Compound & Symmetry & Theory & Result \\
\hline
rhombohedral Rb₂SrSe₂O₈ & No. 166 & r²SCAN & unit-cell volume (hexagonal axes) 631.6 Å³; number of formula units Z 3; volume per atom 16.19 Å³ \\
triclinic hafnium zirconium sulfide (HfZrS₄) & No. 1 & r²SCAN+D3(BJ) & unit-cell volume 538.4 Å³; number of formula units Z 4 \\
CrCl2 & C2/m & r²SCAN+U+rVV10 & unit-cell volume (6 atoms) 135.8 Å³ \\
hexagonal Ba₂ZrGeO₆ & No. 194 & r²SCAN & unit-cell volume 552.0 Å³; number of formula units Z 4 \\
orthorhombic intermetallic Nb₂MoAl & No. 40 & BEEF-vdW & unit-cell volume (16 atoms) 269.0 Å³; volume per atom 16.81 Å³ \\
rhombohedral calcium palladium germanide (Ca₂Pd₃Ge) & No. 166 & r²SCAN & unit-cell volume (hexagonal axes, 18 atoms) 336.2 Å³ \\
LiFePt6 & Fm-3m & r²SCAN & unit-cell volume (Z = 4) 462.4 Å³ \\
LaTiNbO6 & P212121 & r²SCAN & unit-cell volume (36 atoms) 454.3 Å³ \\